Computed values

ensemble Monte Carlo (on r²SCAN's valleys corrected by HSE06, with an input set by hand) gives HgBeTe2 [I-42d] (bands: hse06, direction: fastest, kelvin: 300, field: 100, length: 50, height: 0.6) (remark: with an input chosen by hand) an electron vd,max of 1.28 10⁷ cm/s, a field required for 90% of maximum electron velocity of 15 kV/cm, an electron peak-velocity field of 19 kV/cm, an electron drift velocity reduction from E_peak to 2E_peak of 25 %, an electron drift velocity under an applied field of 100 kV/cm of 0.80 10⁷ cm/s and an average electron energy at 100 kV/cm of 0.707 eV. ensemble Monte Carlo (on r²SCAN's valleys corrected by HSE06) gives rosiaite-type strontium metaantimonate an electron vd,max of 1.91 10⁷ cm/s, a field required for 90% of maximum electron velocity of 480 kV/cm, an electron mobility parallel to the electric field (Monte Carlo) of 93 cm²/(V s), an average electron energy at 300 kV/cm of 0.084 eV, a mean electron velocity over the first 50 nm of travel (E = 300 kV/cm) of 1.315 10⁷ cm/s and an electron drift velocity under an applied field of 300 kV/cm of 1.35 10⁷ cm/s.